DFT results

At the PBE level, a neutral Pt monovacancy (VPt) (next to 2 Pt, 6 Si and 2 Ti) in PtTiSi₂ [Pm] (32-atom cell, from the pure elements) (remark: doubtful: it includes the strain energy of another functional's geometry) shows a defect formation energy of 2.89 eV. According to LDA, a neutral Sn monovacancy (VSn) in SnSi₃ [P3m1] (36-atom cell, Sn-rich) (remark: doubtful: it includes the strain energy of another functional's geometry) has a defect formation energy of 2.59 eV. At the PBEsol level, a neutral Pt monovacancy (VPt) in InPt₄La [F-43m] (24-atom cell, from the pure elements) shows a defect formation energy of 1.94 eV. According to PET-OMat-S (machine-learned potential), a neutral Ag vacancy in Ag2O3 [Fdd2] (30-atom cell, Ag-rich) has a defect formation energy of 3.57 eV. According to PBE, a neutral C monovacancy (VC) in rock salt NbC [Fm-3m] (54-atom cell, C-rich) (remark: doubtful) has a defect formation energy of 0.01 eV. At the SCAN level, a neutral Rh monovacancy (VRh) in AlRhRu [I4mm] (27-atom cell, from the pure elements) (remark: doubtful: it includes the strain energy of another functional's geometry) shows a defect formation energy of 2.12 eV. At the PET-OMat-S+D3(BJ) (machine-learned potential) level, a neutral Te vacancy (site 1 of 3) in As2Te3 [C2/m] (30-atom cell, As-rich) shows a defect formation energy of 1.43 eV. According to PBE, a neutral As monovacancy (VAs) (site 2 of 5) in Al₄Ga₂PAs₅ [P3m1] (36-atom cell, from the pure elements) (remark: doubtful: it includes the strain energy of another functional's geometry) has a defect formation energy of 2.84 eV. According to PET-OMAD-S (machine-learned potential), a neutral Lu monovacancy (VLu) in fluorite-type LuH₂ (24-atom cell, H-rich) has a defect formation energy of 1.09 eV. At the PET-OMat-S (machine-learned potential) level, a neutral In monovacancy (VIn) (next to 4 P) in In₆P₅As [C222] (24-atom cell, from the pure elements) shows a defect formation energy of 4.01 eV. At the PBEsol level, a neutral Au-on-Ag antisite (AuAg) (next to 12 Ag) in Ag₃Au [P-6m2] (36-atom cell, Ag-rich) shows a defect formation energy of -0.11 eV. According to r2SCAN, a neutral Si-on-Cd antisite (SiCd) in SnCdSi₂O₆ [C2/c] (40-atom cell, from the pure elements) has a defect formation energy of 1.05 eV. According to PET-OMat-S (machine-learned potential), a neutral N-on-C antisite (NC) in NbHfCN [R3m] (28-atom cell, from the pure elements) has a defect formation energy of -1.23 eV. At the PBEsol level, a neutral Ga monovacancy (VGa) (site 2 of 3) in AlGa₃In₂P₆ [P3m1] (36-atom cell, from the pure elements) shows a defect formation energy of 4.43 eV. At the r2SCAN level, the neutral Te self-interstitial (Teᵢ) in SnGeSb₂Te₅ [Cm] (36-atom cell, from the pure elements) (remark: doubtful: it includes the strain energy of another functional's geometry) shows a defect formation energy of 1.22 eV. At the PET-OMat-S (machine-learned potential) level, a neutral In-on-Sc antisite (site 2 of 2) in Sc4InN5 [R-3m] (30-atom cell, from the pure elements) shows a defect formation energy of 4.65 eV.